{"formula": "monoclinic Mg5CdS6", "sg": "No. 8", "xc": "CHGNet 0.3.0 (machine-learned potential)", "V/N [Å³/atom]": 23.6}
{"formula": "ZrAl4C4", "sg": "P-3m1", "xc": "r²SCAN", "electron–phonon coupling constant λ": 0.23, "percentage of the electron-phonon coupling constant λ from the three lowest branches [%]": 20, "critical temperature for superconductivity [K]": 0.00, "superconducting critical temperature Tc (anisotropic calculation) [K]": 0.15, "phonon-enhanced Sommerfeld coefficient [mJ/(K² mol of formula units)]": 2.8, "N(EF) for both spins [per eV per atom]": 0.11}
{"formula": "CuAu-I ordered InGaAs2", "sg": "No. 115", "case": "uniaxial strain ε = +1% along [001]", "xc": "PET-OMat-S+D3(BJ) (machine-learned potential)", "lowest optical-branch frequency at the BZ center (negative for an imaginary mode) [cm^-1]": 49.21, "orientation-averaged phonon thermal conductivity at 300 K [W m⁻¹ K⁻¹]": 16.52, "in-plane (⊥ c) lattice thermal conductivity at 300 K [W m⁻¹ K⁻¹]": 16.78, "κL along the c axis at 300 K [W m⁻¹ K⁻¹]": 15.99, "direction-averaged lattice contribution to the thermal conductivity at 300 K with every element isotopically pure [W m⁻¹ K⁻¹]": 16.59, "measured": "unstrained In0.5Ga0.5As (alloy, F-43m): thermal conductivity = 0.05 W/(cm K) (polycrystal, lattice part, minimum of the alloy series)"}
{"formula": "tetragonal ZrPd12Sn3", "sg": "No. 123", "xc": "r²SCAN", "Vzz(Zr) [×10²¹ V/m²]": 0.91, "Zr quadrupolar asymmetry parameter ηQ": 0.00, "unsigned quadrupole coupling constant (QCC) of Zr [MHz]": 3.86, "frequency of the uppermost Zr NQR line [MHz]": 1.16}
{"formula": "trigonal Ti2Ta6W", "sg": "No. 164", "xc": "r²SCAN", "mean Ti Bader volume [Å³]": 11.7, "mean Ta Bader volume [Å³]": 19.0, "mean W Bader volume [Å³]": 20.4}
{"formula": "hexagonal LaMg2", "sg": "No. 191", "xc": "r²SCAN", "L* value": 87, "a* value": -2, "CIELAB yellow-blue coordinate b*": 4, "CIELAB chroma C*": 5}
{"formula": "tetragonal TaPd", "sg": "No. 129", "case": "Mo on the Ta site (Mo_Ta), 1 of 16 replaced", "xc": "PET-MAD-S 1.6 (machine-learned potential)", "substitution energy E_sub [eV]": 0.81}
{"formula": "CoRu4Ir", "sg": "Amm2", "case": "193Ir Mössbauer spectrum", "xc": "r²SCAN", "isomeric shift of iridium referred to Ir metal [mm/s]": 1.04}
{"formula": "orthorhombic Gd2YNi3Al3", "sg": "No. 38", "xc": "r²SCAN", "V/N [Å³/atom]": 18.2}
{"formula": "orthorhombic LaTiO2N", "sg": "No. 24", "xc": "r²SCAN", "average ion-clamped dielectric constant": 7.71}
{"formula": "MgZrIrPt", "sg": "F-43m", "xc": "r²SCAN", "real part of the dielectric constant at a wavelength of 633 nm": -2.9, "dielectric loss factor ε″ at 633 nm wavelength": 8.2}
{"formula": "triclinic CH2P4", "sg": "No. 1", "xc": "rVV10", "lowest optical-branch frequency at the BZ center (negative for an imaginary mode) [cm^-1]": 50.48}
{"formula": "tetragonal BaCa4Si3", "sg": "No. 123", "xc": "r²SCAN", "L* value": 69, "a* value": 0.00, "CIELAB yellow-blue coordinate b*": -6, "CIELAB chroma C*": 6}
{"formula": "rhombohedral ZnSnF6", "sg": "No. 148", "case": "absolute temperature 600 K", "xc": "r²SCAN", "lattice thermal conductivity κL of an individual 100 nm crystallite along the a axis [W m⁻¹ K⁻¹]": 2.1, "single-grain lattice thermal conductivity κl (b axis, 100 nm grain) [W m⁻¹ K⁻¹]": 2.1, "lattice contribution to the thermal conductivity along c within one grain of size 100 nm [W m⁻¹ K⁻¹]": 2.9}
{"formula": "rhombohedral RbAmSe2", "sg": "No. 166", "xc": "r2SCAN+rVV10", "magnitude of ms(Am) with SOC [μ_B]": 5.80, "net spin moment with SOC [μB per formula unit]": 5.85}
{"formula": "hexagonal W4C2SiGe", "sg": "No. 187", "case": "in the Ta4C2SiGe lattice", "xc": "LDA", "density of states within about 0.2 eV of the Fermi energy [states/eV per atom]": 0.522}
{"formula": "tetragonal CaLa5Se8", "sg": "No. 82", "xc": "r2SCAN+rVV10", "elastic stiffness constant C11 [GPa]": 121, "elastic stiffness constant C12 [GPa]": 35.0, "elastic stiffness constant C13 [GPa]": 41.9, "elastic stiffness constant C33 [GPa]": 118, "elastic stiffness constant C44 [GPa]": 27.8, "elastic stiffness constant C66 [GPa]": 26.9}
{"formula": "Hf2ZnC", "sg": "Cmcm", "case": "(001) surface, 4.5 Å film", "xc": "vdW-DF3-opt1", "remark": "doubtful: it includes the strain energy of another functional's geometry", "surface energy per unit area [J/m^2]": 1.95}
{"formula": "monoclinic CeVO4F", "sg": "No. 12", "xc": "r²SCAN", "Vzz(Ce) [×10²¹ V/m²]": -8.09, "Ce quadrupolar asymmetry parameter ηQ": 0.74, "Vzz(V) [×10²¹ V/m²]": 4.58, "V quadrupolar asymmetry parameter ηQ": 0.46, "unsigned quadrupole coupling constant (QCC) of V [MHz]": 5.76, "frequency of the uppermost V NQR line [MHz]": 1.21}
{"formula": "orthorhombic KCuHfTe2S", "sg": "No. 63", "xc": "r2SCAN+rVV10", "Vzz(K) [×10²¹ V/m²]": 1.16, "K quadrupolar asymmetry parameter ηQ": 0.50, "unsigned quadrupole coupling constant (QCC) of K [MHz]": 1.69, "frequency of the uppermost K NQR line [MHz]": 0.878, "Vzz(Cu) [×10²¹ V/m²]": 2.82, "Cu quadrupolar asymmetry parameter ηQ": 0.78}
{"formula": "tetragonal BiCuOSe(101) surface", "sg": "No. 129", "case": "Se termination above CuO", "xc": "r²SCAN", "Δz of surface Se (positive away from the slab center) [Å]": 0.00}
{"formula": "orthorhombic NaCuHfSe2S", "sg": "No. 63", "xc": "r²SCAN", "shortest Cu–S bond length [Å]": 2.31, "shortest Cu–Se bond length [Å]": 2.40, "shortest Hf–S bond length [Å]": 2.62, "shortest Na–S bond length [Å]": 2.97}
{"formula": "triclinic C16H24N6O22", "sg": "No. 2", "xc": "r2SCAN+rVV10", "valence-band separation Ev1 − Ev2 [eV]": 0.00}
{"formula": "Tl6SnCl8", "sg": "R-3", "xc": "r2SCAN+rVV10", "effective hole mass parallel to the ab plane [mₑ]": 3.4, "hole effective mass along the c axis [mₑ]": 5.3}